Computed values

* hexagonal LuCuIn (P-62m): r2SCAN energy above hull 0.0 meV/atom, cohesive energy 4.00 eV/atom, states at Fermi level 0.32 per eV per atom, unenhanced Sommerfeld coefficient 2.28 mJ/(mol K²), density 9.87 g/cm³
* Mg3Rh4Sn (P4/mmm): r2SCAN energy above hull 0.0 meV/atom, cohesive energy 4.39 eV/atom, states at Fermi level 0.33 per eV per atom, unenhanced Sommerfeld coefficient 6.16 mJ/(mol K²), density 8.29 g/cm³, formation energy with spin-orbit coupling -0.617 eV/atom
* trigonal Rh5Te8 (P-3m1): r2SCAN energy above hull 22 meV/atom, cohesive energy 3.92 eV/atom, states at Fermi level 0.70 per eV per atom, unenhanced Sommerfeld coefficient 21.4 mJ/(mol K²), density 8.31 g/cm³, formation energy with spin-orbit coupling -0.420 eV/atom
* cubic NbVMoFe (F-43m): r2SCAN energy above hull 118 meV/atom, cohesive energy 5.36 eV/atom, states at Fermi level 0.58 per eV per atom, unenhanced Sommerfeld coefficient 5.48 mJ/(mol K²), density 8.33 g/cm³